First-principles data

LaTi4S8 in No. 166 was studied in r2SCAN meta-GGA, where its field gradient Vzz (La) equals -9.65 ×10²¹ V/m², its field gradient's asymmetry (La) equals 0.00, its quadrupole coupling size (La) equals 48.1 MHz and its highest NQR line (La) equals 10.3 MHz.
CaIr2SiAs in P4/nmm was studied in r2SCAN meta-GGA, where its field gradient Vzz (As) equals -7.71 ×10²¹ V/m², its field gradient's asymmetry (As) equals 0.00, its quadrupole coupling size (As) equals 58.0 MHz and its highest NQR line (As) equals 29.0 MHz.
Within r2SCAN meta-GGA, Tm2Pd2Pb in No. 127 is found to have a field gradient Vzz (Pd) of 10.9 ×10²¹ V/m², a field gradient's asymmetry (Pd) of 0.41, a quadrupole coupling size (Pd) of 173 MHz, a highest NQR line (Pd) of 50.4 MHz, a field gradient Vzz (Pb) of 19.9 ×10²¹ V/m² and a field gradient's asymmetry (Pb) of 0.00.
Within r2SCAN meta-GGA, ScZrCu2 in P4/mmm is found to have a field gradient Vzz (Sc) of -1.03 ×10²¹ V/m², a field gradient's asymmetry (Sc) of 0.00, a quadrupole coupling size (Sc) of 5.45 MHz, a highest NQR line (Sc) of 1.17 MHz, a field gradient Vzz (Zr) of 2.43 ×10²¹ V/m² and a field gradient's asymmetry (Zr) of 0.00.
Within r²SCAN+rVV10, C12H10CoN8 in No. 2 is found to have a field gradient Vzz (Co) of 10.9 ×10²¹ V/m², a field gradient's asymmetry (Co) of 0.39, a quadrupole coupling size (Co) of 111 MHz and a highest NQR line (Co) of 23.4 MHz.
Cu2AlBr6 in No. 12 was studied in r²SCAN+U+rVV10, where its field gradient Vzz (Al) equals 1.03 ×10²¹ V/m², its field gradient's asymmetry (Al) equals 0.27, its quadrupole coupling size (Al) equals 3.65 MHz and its highest NQR line (Al) equals 1.08 MHz.
Within r²SCAN+rVV10, Pb2TeSe in No. 166 is found to have a field gradient Vzz (Pb) of -0.176 ×10²¹ V/m², a field gradient's asymmetry (Pb) of 0.00, a field gradient Vzz (Te) of 4.47 ×10²¹ V/m², a field gradient's asymmetry (Te) of 0.00, a field gradient Vzz (Se) of -3.23 ×10²¹ V/m² and a field gradient's asymmetry (Se) of 0.00.
Within r²SCAN+rVV10, C15H19AgBrN3O in No. 2 is found to have a field gradient Vzz (Br) of 17.1 ×10²¹ V/m², a field gradient's asymmetry (Br) of 0.34, a quadrupole coupling size (Br) of 128 MHz and a highest NQR line (Br) of 65.1 MHz.
RbBe2F5 in No. 5 was studied in r2SCAN meta-GGA, where its field gradient Vzz (Rb) equals 4.67 ×10²¹ V/m², its field gradient's asymmetry (Rb) equals 0.11, its quadrupole coupling size (Rb) equals 15.1 MHz, its highest NQR line (Rb) equals 7.55 MHz, its field gradient Vzz (Be) equals -0.36 ×10²¹ V/m² and its field gradient's asymmetry (Be) equals 0.12.
KNaPaI6 in No. 163 was studied in r²SCAN+rVV10, where its field gradient Vzz (K) equals 0.046 ×10²¹ V/m², its field gradient's asymmetry (K) equals 0.00, its quadrupole coupling size (K) equals 0.067 MHz, its highest NQR line (K) equals 0.034 MHz, its field gradient Vzz (Na) equals 0.021 ×10²¹ V/m² and its field gradient's asymmetry (Na) equals 0.00.
Au2GaBi in No. 166 was studied in r2SCAN meta-GGA, where its field gradient Vzz (Ga) equals 9.59 ×10²¹ V/m², its field gradient's asymmetry (Ga) equals 0.00, its quadrupole coupling size (Ga) equals 39.7 MHz, its highest NQR line (Ga) equals 19.8 MHz, its field gradient Vzz (Bi) equals 6.21 ×10²¹ V/m² and its field gradient's asymmetry (Bi) equals 0.00.
SrMn2Si2 in No. 139 was studied in r2SCAN meta-GGA, where its field gradient Vzz (Sr) equals -0.71 ×10²¹ V/m², its field gradient's asymmetry (Sr) equals 0.00, its quadrupole coupling size (Sr) equals 5.22 MHz, its highest NQR line (Sr) equals 0.870 MHz, its field gradient Vzz (Mn) equals 1.02 ×10²¹ V/m² and its field gradient's asymmetry (Mn) equals 0.00.